[r²SCAN] NbMo8 [I4/mmm]: perceptual lightness L* = 81, CIE a* = 0.00, yellowness (b*) = 0.00, colour coordinate C* (CIELAB) = 0.00
[r2SCAN+rVV10] monoclinic Bi4Zn2Sr3 [C2/m]: perceptual lightness L* = 73, CIE a* = -1, yellowness (b*) = -1, colour coordinate C* (CIELAB) = 2
[r²SCAN] tetragonal Al2ZnRh4Fe [P4/mmm]: perceptual lightness L* = 78, CIE a* = 0.00, yellowness (b*) = 1, colour coordinate C* (CIELAB) = 1
[r²SCAN] monoclinic SnIn4Mg [C2/c]: perceptual lightness L* = 95, CIE a* = 0.00, yellowness (b*) = 0.00, colour coordinate C* (CIELAB) = 0.00